With AM05, we obtain for SrBaO4 (C2/m) a calculated energy gap of 2.40 eV.
Calculations on holes in HfTiO4 (P-1) with HSE06 + SOC yield a Seebeck coefficient α for a doping density of 1e+18/cm³ at 600 K of 787 μV/K, a Seebeck coefficient α for a doping density of 1e+19/cm³ at 600 K of 589 μV/K, a Seebeck coefficient α for a doping density of 1e+20/cm³ at 600 K of 393 μV/K and a Seebeck coefficient α for a doping density of 1e+21/cm³ at 600 K of 213 μV/K.
With r2SCAN+rVV10 with HSE06 band edges, we obtain for P2₁/m Pt₆Si₅(001)/F-43m CdS(110) (remark: this method failed a lab check: a barrier's change between two metals on one substrate) an electron injection barrier of 0.456 eV and a hole injection barrier of 1.65 eV.
Calculations on the (001) surface of Mn2FeN3 (I4/mmm) with r2SCAN meta-GGA yield an electron work function of 4.19 eV.